DFT results

[r2SCAN+U and HSE06] Ca2MgFe(CO3)4 (space group P-1): optical permittivity ε_opt = 2.71, ε0 − ε∞ = 5.08, refractive index (RI) = 1.65, n_max − n_min = 0.184, sub-bandgap reflectance = 0.060, αel = 18.8 Å³ per formula unit
[r2SCAN meta-GGA] Gd2Si2O7 (space group P21/c): O a-axis RMS displacement at 298 K = 0.095 Å, root mean square displacement (RMSD) of O along the crystallographic b axis at 298 K = 0.095 Å, rms displacement of O along c at 298 K = 0.098 Å
[HSE06 hybrid DFT] Ag4SnSiS2Te4 (space group Cm): average nearest-neighbor distance around Sn (CN = 4) = 2.629 Å, average nearest-neighbor distance around Si (CN = 4) = 2.347 Å
[r2SCAN meta-GGA] ZnInGaSe2S2 (space group P1): optical permittivity ε_opt = 6.03, ε0 − ε∞ = 3.37, refractive index (RI) = 2.45, n_max − n_min = 0.034, sub-bandgap reflectance = 0.177, αel = 25.6 Å³ per formula unit